r2SCAN shifted to the HSE06 gap predicts that Mg2CoH4 (Cmcm) has a refractive index at long wavelengths of 2.69, an electronic permittivity of 7.24, a refractive index at 589 nm of 3.32, a birefringence at long wavelengths of 0.467, a birefringence at 589 nm of 0.781 and an onset of direct absorption at 1 per μm of 1.75 eV.